DFT results

Crystal	Symmetry	System	Theory	Remark	Result
cubic MgO	Fm$\bar{3}$m, no. 225	N–Ti defect pair ($\mathrm{N_{O}}$–$\mathrm{Ti_{Mg}}$)	hybrid DFT (HSE06)	shallow levels aren't counted	maximum stable charge 2 e; minimum stable defect charge q -1 e
wurtzite AlN	-	S–N defect pair ($\mathrm{S_{N}}$–$\mathrm{N_{i}}$)	hybrid DFT (HSE06)	S_N–N_i(+4) has rearranged away from the named sites; S_N–N_i(+4) may not be converged; shallow levels aren't counted	maximum stable charge 4 e